Computed values

SnZr3STe7 (space group P3m1, No. 156), (0001) in-plane biaxial strain of -1.2%
functional: r2SCAN+rVV10
remark: without LO-TO splitting
highest optical phonon frequency at Γ: 276 cm⁻¹

Zr2PtSi2 (space group P4/mbm), (100) surface, 12.7 Å film
functional: r2SCAN
mean NN distance: 2.553 Å
vertical distance between the film's topmost and bottommost nuclei: 11.59 Å
shortest nearest-neighbor distance: 2.367 Å

SrGeIrO6 (space group P312, No. 149)
functional: HSE06
theoretical electronic band gap: 1.8 eV

zinc pyroarsenate (space group C2/m, No. 12)
functional: r2SCAN
compression modulus: 122 GPa

BiCoSbO6 (space group P42nm, No. 102)
functional: r2SCAN+U
average Bader charge of Bi: 2.63 e
average Bader charge of Co: 1.49 e
average Bader charge of Sb: 3.07 e
average Bader charge of O: -1.20 e

Ta2N (space group Pnnm), no spin
functional: r2SCAN
volume per atom: 13 Å3/atom

C10H8CdN2O2S2 (space group P21/c, No. 14)
functional: HSE06
theoretical minimum vertical gap between the valence and conduction bands: 3.54 eV
theoretical SOC-corrected band gap: 3.54 eV

ZnSnGePAs (space group P1, No. 1), (001) in-plane biaxial strain of +1%
functional: HSE06
theoretical lowest direct bandgap: 0.634 eV

CaNi2Al3 (space group P6/mmm, No. 191)
functional: r2SCAN
optical dielectric constant (real part, 633 nm): -6.2
imaginary part of the dielectric function at 633 nm: 9.5

cadmium(II) sulfide (space group P63mc, No. 186)
functional: r2SCAN
powder SHG coefficient: 8.21 pm/V
largest second-harmonic generation d coefficient for all-parallel polarisations: 14.5 pm/V
nonlinear optical Miller delta δM: 0.094 pm/V

Sr2CuSn3 (space group Fmmm, No. 69)
functional: r2SCAN
principal component of the electric field gradient at the copper site: 2.72 ×10²¹ V/m²
ηQ(Cu): 0.07
magnitude of e²qQ/h at the Cu site: 14.5 MHz
highest ν_NQR(Cu): 7.25 MHz

Rb3WF7 (space group P4/mbm)
functional: r2SCAN+U
saturation magnetization: 0.12 T

Cs2KMnF6 (space group Fm-3m, No. 225)
functional: rVV10
spin moment of manganese: 3.15 Bohr magnetons

CuMgVO4 (space group Cmcm), Zn on Cu's site
functional: r2SCAN with HSE06 band edges
remark: further charges may be stable
emission linewidth at 300 K for hole capture by the 0 charge state: 0.48 eV

praseodymium(III) hydroxide (space group P63/m, No. 176), electrons as charge carriers
functional: r2SCAN+SOC
Seebeck coefficient at 300 K and a carrier concentration of 1e+18 cm⁻³: -425 uV/K
Seebeck coefficient at 300 K and a carrier concentration of 1e+19 cm⁻³: -233 uV/K
Seebeck coefficient at 300 K and a carrier concentration of 1e+20 cm⁻³: -80 uV/K
Seebeck coefficient at 300 K and a carrier concentration of 1e+21 cm⁻³: -19 uV/K

K2PbMnBr6 (space group R-3, No. 148)
functional: r2SCAN+U+rVV10
valence-band hole effective mass within the ab plane: 2.4 mₑ
m*h,∥c: 2.9 mₑ

Rb2Au4Cd5 (space group Fmmm, No. 69)
functional: r2SCAN
volume per atom: 28 Å3/atom

Co2Ti3P6TeO24 (space group R3, No. 146)
functional: r2SCAN+U shifted to the HSE06 gap
n(0): 1.93
electronic dielectric constant: 3.72
double refraction at long wavelengths: 0.257
birefringence (λ = 589 nm): 1.394
absorption threshold for vertical transitions at α = 1 μm⁻¹: 1.72 eV
theoretical E_onset − Eg: 0.00 eV

Mg4B6O13 (space group I-43m)
functional: HSE06
theoretical minimum vertical gap between the valence and conduction bands: 6.96 eV

SiO2(100) [P41212]/tetragonal CuInS2(101) interface
functional: r2SCAN+rVV10 with HSE06 band edges
VBO (SiO2 relative to CuInS2): -3.62 eV
CBO (SiO2 relative to CuInS2): 2.75 eV

Y3Pd8Cu (space group R3m, No. 160)
functional: r2SCAN
density of states at the Fermi level: 0.49 per eV per atom

aragonite-type LaBO3(101)/tetragonal Ba4As2O(001) interface
functional: r2SCAN+rVV10 with HSE06 band edges
VBO (LaBO3 relative to Ba4As2O): -3.73 eV
CBO (LaBO3 relative to Ba4As2O): 1.87 eV

AgIn3P2Te2 (space group P-4m2, No. 115), missing Ag atom (VAg), growth conditions giving the lowest defect formation energy
functional: r2SCAN+rVV10 with HSE06 band edges
formation energy with the Fermi level at midgap: 0.11 eV

HfTiV2Se2Te6 (space group P1, No. 1)
functional: HSE06+D3(BJ)
magnetic moment: 0.3 μB per atom